formula; symmetry; theory; result
La2Y3Ru2; #12; DFT-r2SCAN; "La-site Vzz -7.84 ×10²¹ V/m²; lanthanum electric field gradient (EFG) asymmetry parameter 0.38; La NQCC (absolute value) 39.1 MHz; highest zero-field quadrupole resonance frequency of the La nuclei 8.25 MHz; Ru-site Vzz -8.20 ×10²¹ V/m²; ruthenium electric field gradient (EFG) asymmetry parameter 0.26"
KCaBeF5; #15; DFT-r2SCAN; "K-site Vzz -3.90 ×10²¹ V/m²; potassium electric field gradient (EFG) asymmetry parameter 0.80; K NQCC (absolute value) 5.69 MHz; highest zero-field quadrupole resonance frequency of the K nuclei 3.13 MHz; Ca-site Vzz -5.24 ×10²¹ V/m²; calcium electric field gradient (EFG) asymmetry parameter 0.54"